Calculated properties

Na2Mg3H8 in C2/m, #12
functional: r2SCAN
hole effective mass at 4 degrees from the crystallographic a direction: 1.2 mₑ
b-axis hole effective mass: 1.4 mₑ
m* of holes at 4° from the normal to (001): 4.1 mₑ

C14H12BrN5O2 in P-1, #2
functional: r2SCAN+rVV10
b-axis hole effective mass: 4.2 mₑ

KLiCoO3 in Cmcm, #63
functional: r2SCAN+U
m*_h,∥c: 6.1 mₑ
hole mass along the a-axis: 6.7 mₑ
b-axis hole effective mass: 11 mₑ

Li4Ho3SbSe8 in R-3m, #166
functional: r2SCAN
hole effective mass m_h* in the (001) plane: 0.50 mₑ
m*_h,∥c: 0.94 mₑ

K2TlCdCl5 in Immm, #71
functional: r2SCAN+rVV10
b-axis hole effective mass: 0.53 mₑ

SrZnMnSe3 in Cmcm, #63
functional: r2SCAN
hole mass along the a-axis: 0.34 mₑ
b-axis hole effective mass: 5.7 mₑ
m*_h,∥c: 8.1 mₑ

Rb2PdS2 in Immm, #71
functional: r2SCAN+rVV10
hole mass along the a-axis: 0.74 mₑ
b-axis hole effective mass: 1.7 mₑ
m*_h,∥c: 15 mₑ

Sr2PtTeO6 in C2/m, #12
functional: r2SCAN
b-axis hole effective mass: 1.5 mₑ
m*_h,∥c: 3.7 mₑ